Computed values

Calculations on ordered CaZn₂Sn₀.₅Ge₁.₅ (P4̄m2) with DFT-r2SCAN yield an electronic density of states at the Fermi level N(E_F) of 0.15 per eV per atom.
Calculations on C₇H₆AgNO₂ (Pna2₁) with r2SCAN+rVV10 yield a mean Bader atomic volume of silver of 21.4 Å3, a mean Bader atomic volume of carbon of 10.1 Å3, a mean Bader atomic volume of oxygen of 14.7 Å3, a mean Bader atomic volume of nitrogen of 12.5 Å3 and a mean Bader atomic volume of hydrogen of 5.4 Å3.
With DFT-PBEsol, we obtain for MgCdGe2P4 (I-4) a lowest Γ-point phonon frequency excluding acoustic modes (imaginary reported as negative) of 74.31 cm^-1, a ⟨ε_∞⟩ of 11.12 and a static refractive index n(0) averaged over directions of 3.335.
Calculations on K₆Br₃Cl₂F (C2/m) with r2SCAN+rVV10 yield an energy above the convex hull of 38 meV/atom, a cohesive energy of 3.33 eV/atom and a calculated density of 2.58 g/cc.
With DFT-HSE06, we obtain for MgCoMnF6 (P-31c) a max abs(m) in Mn atomic spheres of 4.32 Bohr magnetons and a max abs(m) in Co atomic spheres of 2.65 Bohr magnetons.
Calculations on ReSe₂Cl₁₂ (Fdd2) with r2SCAN+rVV10 yield a CBM effective mass of 13.00 m_0.
With DFT-r2SCAN, we obtain for Ba5Bi2O10 (Cc) a Ba phonon band center of 95 cm^-1, a Bi phonon band center of 154 cm^-1 and an O phonon band center of 335 cm^-1.
With DFT-r2SCAN, we obtain for BaAg2Zn3 (Cmcm) an electric field gradient V_zz at Ba of -5.59 ×10²¹ V/m², a barium electric field gradient (EFG) asymmetry parameter of 0.30, a magnitude of C_Q(Ba) of 31.9 MHz, a highest-frequency Ba NQR line of 16.2 MHz, an electric field gradient V_zz at Ag of -4.69 ×10²¹ V/m² and a silver electric field gradient (EFG) asymmetry parameter of 0.60.
Calculations on RuTa₃S₈ (ruthenium tantalum sulfide) (Imm2) with r2SCAN+rVV10 yield an electronic density of states at the Fermi level N(E_F) of 0.28 per eV per atom.
With DFT-PBEsol, we obtain for B20 cobalt monosilicide a total magnetic moment per atom of 0.00 μ_B/atom.
With r2SCAN+U, we obtain for Ba₂NiTeO₆ (R3̄m) an electron DOS mass m_de of 9.3 m_0, a conduction band effective density of states N_c at 300 K of 7.1e+20 cm⁻³, an energy distance to the next-lowest conduction band with the same spin orientation of 0.13 eV, an effective mass (holes) of 3.2 m_0, a DOS effective mass m*_DOS (holes) of 4.8 m_0 and an effective DOS N_v (T = 300 K) of 2.6e+20 cm⁻³.
Calculations on Sr2CaO3 (Fddd) with DFT-r2SCAN yield a vibrational free energy at 50 K of 45 meV/atom, a vibrational free energy at 100 K of 43 meV/atom, a vibrational free energy at 200 K of 31 meV/atom, a vibrational free energy at 298 K of 10 meV/atom, a vibrational free energy at 600 K of -97 meV/atom and a vibrational free energy at 1000 K of -296 meV/atom.